compound  space group  method  result
La₂AuSn  P2₁/m, No. 11  r²SCAN  nearest-neighbour bond length d(Au–Sn) 3.04 angstrom; nearest-neighbour bond length d(La–Au) 3.17 angstrom
2H-WS2  P63/mmc  r²SCAN+rVV10  nearest-neighbour bond length d(W–S) 2.41 angstrom
MgRh₂P  Pnma, No. 62  r²SCAN  nearest-neighbour bond length d(Rh–P) 2.32 angstrom; nearest-neighbour bond length d(Mg–P) 2.57 angstrom
Ba₃Sr₂Ca₂  C2/m, No. 12  r²SCAN  nearest-neighbour bond length d(Ba–Ca) 3.99 angstrom; shortest Ba–Ba distance 4.03 angstrom; shortest Sr–Sr distance 4.14 angstrom